YSc₂Ir₃ [P4/mmm]; r²SCAN; volume of the unit cell (6 atoms) 106.4 Å³
AgSn [P3m1]; rSCAN; unit cell volume (Z = 2) 88.88 Å³
CaIn₂Te₄ [Cccm]; PET-OMAD-S (machine-learned potential); cell volume (28 atoms) 920.0 Å³
Sc2AlGa2N5 [R3m]; LDA; cell volume (hexagonal axes) 291.2 Å³; number of formula units Z 3; volume per atom 9.707 Å³
ordered Mg₀.₇₅Cd₀.₂₅O [Pm-3m]; r²SCAN; conventional cell volume 84.64 Å³; number of atoms in the cell 8
La3BiIn4O12 [Pm]; SevenNet-0 (machine-learned potential); unit-cell volume 288.8 Å³; number of formula units Z 1
Ti₂MnPd₂CoAl₂ [P-4m2]; HISS (remark: doubtful); conventional cell volume 109.9 Å³; number of formula units Z 1; volume per atom 13.74 Å³
LiMnC₂O₆ [R-3]; PET-OMat-S (machine-learned potential); unit cell volume (hexagonal axes, 30 atoms) 293.1 Å³
AuCu3-type TmIn₃; r²SCAN; cell volume V 95.76 Å³; number of atoms in the cell 4; volume per atom 23.94 Å³
KCsMg2As2 [P4mm]; LDA; unit cell volume 163.4 Å³; number of formula units Z 1
ScI2 [Fm-3m]; PBE; cell volume (Z = 4) 401.9 Å³
AgCo₄MnSe₈ [F-43m]; MACE-MPA-0 (machine-learned potential); cell volume V (56 atoms) 1074 Å³; volume per atom 19.18 Å³
Ba₃ZrPb₂O₉ [P4/mmm]; MACE-MPA-0 (machine-learned potential); volume of the unit cell 241.6 Å³; number of formula units Z 1
WMo₅C₆ [Amm2]; PBEsol; unit cell volume 244.9 Å³; number of atoms in the cell 24
zincblende gallium antimonide; RPBE; unit cell volume (Z = 4) 253.2 Å³; volume per atom 31.65 Å³
Sr₂CaMoO₆ [Pmmn]; r²SCAN; unit-cell volume 284.4 Å³; number of formula units Z 2